Calculated properties

With DFT-r2SCAN, we obtain for Rh4Sb3Te5 (space group R3) an electric field gradient V_zz at Sb of 28.6 ×10²¹ V/m², a Sb quadrupolar asymmetry parameter η_Q of 0.08, a magnitude of the Sb quadrupole coupling constant of 376 MHz and a highest Sb NQR frequency of 113 MHz.

Calculations on SrCoIrGe2 (space group I-4m2) with DFT-r2SCAN yield an electric field gradient V_zz at Sr of -4.97 ×10²¹ V/m², a Sr quadrupolar asymmetry parameter η_Q of 0.01, a magnitude of the Sr quadrupole coupling constant of 36.6 MHz, a highest Sr NQR frequency of 6.10 MHz, an electric field gradient V_zz at Co of -3.82 ×10²¹ V/m² and a Co quadrupolar asymmetry parameter η_Q of 0.07.

With DFT-r2SCAN, we obtain for K2In2B2P4O16(OH)2 (space group P-1) an electric field gradient V_zz at B of 0.28 ×10²¹ V/m², a B quadrupolar asymmetry parameter η_Q of 0.44, a magnitude of the B quadrupole coupling constant of 0.278 MHz and a highest B NQR frequency of 0.143 MHz.

Calculations on Hf3ZrNi2 (space group Cmcm) with DFT-r2SCAN yield an electric field gradient V_zz at Zr of -10.3 ×10²¹ V/m², a Zr quadrupolar asymmetry parameter η_Q of 0.57, a magnitude of the Zr quadrupole coupling constant of 43.6 MHz, a highest Zr NQR frequency of 12.4 MHz, an electric field gradient V_zz at Ni of -1.16 ×10²¹ V/m² and a Ni quadrupolar asymmetry parameter η_Q of 0.22.

With r2SCAN+rVV10, we obtain for Ag2InSiTe4 (space group Fmm2) an electric field gradient V_zz at Ag of 1.76 ×10²¹ V/m², an Ag quadrupolar asymmetry parameter η_Q of 0.25, an electric field gradient V_zz at In of -4.47 ×10²¹ V/m², an In quadrupolar asymmetry parameter η_Q of 0.65, a magnitude of the In quadrupole coupling constant of 83.5 MHz and a highest In NQR frequency of 13.4 MHz.

With DFT-r2SCAN, we obtain for Y6RuSn2 (space group P-62m) an electric field gradient V_zz at Ru of 6.68 ×10²¹ V/m², a Ru quadrupolar asymmetry parameter η_Q of 0.00, a magnitude of the Ru quadrupole coupling constant of 74.3 MHz, a highest Ru NQR frequency of 22.3 MHz, an electric field gradient V_zz at Sn of 0.76 ×10²¹ V/m² and a Sn quadrupolar asymmetry parameter η_Q of 0.00.

Calculations on Tl2HgSiSe4 (space group I-42m) with r2SCAN+rVV10 yield an electric field gradient V_zz at Tl of -9.80 ×10²¹ V/m², an electric field gradient V_zz at Si of -0.22 ×10²¹ V/m², a Si quadrupolar asymmetry parameter η_Q of 0.00, an electric field gradient V_zz at Se of 20.5 ×10²¹ V/m² and a Se quadrupolar asymmetry parameter η_Q of 0.93.

Calculations on Na2CuAsS4 (space group I-4) with DFT-r2SCAN yield an electric field gradient V_zz at Cu of 1.01 ×10²¹ V/m², a Cu quadrupolar asymmetry parameter η_Q of 0.00, a magnitude of the Cu quadrupole coupling constant of 5.40 MHz, a highest Cu NQR frequency of 2.70 MHz, an electric field gradient V_zz at As of 1.64 ×10²¹ V/m² and an As quadrupolar asymmetry parameter η_Q of 0.00.